DFT results

HfTiNbN3 in P3m1, No. 156
functional: LDA
conventional cell volume (Z = 1): 61.30 Å³

YPd3H in P63/mmc, No. 194
functional: r2SCAN
conventional cell volume (Z = 2): 145.4 Å³

β-YF3
functional: r²SCAN+D3
unit cell volume (16 atoms): 189.9 Å³

BeSiP2 in I-42d, No. 122
functional: MACE-MPA-0+D3(BJ) (machine-learned potential)
cell volume V: 257.5 Å³
number of atoms in the cell: 16
volume per atom: 16.09 Å³